DFT results

Formula & Space group & Theory & Result \\
\hline
Ga31RuSb24As8 & Cm & r2SCAN+rVV10 & cell volume V 3425 Å³; number of formula units Z 2 \\
RhMoV6 & Cmmm & PET-MAD-S 1.6 (machine-learned potential) & unit cell volume (16 atoms) 216.8 Å³ \\
Mo2AlLi3O6 & C2/m & r2SCAN+U & unit-cell volume 229.0 Å³; number of atoms in the cell 24 \\
NbGeSb & P4/nmm & rev-vdW-DF2 & cell volume (Z = 2) 119.0 Å³ \\